Simulation summary

formula, symmetry, case, method, result
CdIn2SnN4, I-42m, -, r²SCAN+rVV10, volume 15 Å³/atom
K2Na4Sr12O15, P-3m1, -, r²SCAN+rVV10, density 4.36 g/cm³; energy above competing phases 37 meV/atom; cohesive energy 4.73 eV/atom
HfNbO4, I4_1md, -, r2SCAN, lowest optical phonon at the zone centre (negative if imaginary) -34.25 cm⁻¹
BiN2F3, P2_1/m, "(012) surface plane, terminated by Bi over NF, from the bulk band edges", r²SCAN+rVV10, surface ionization energy 7.5 eV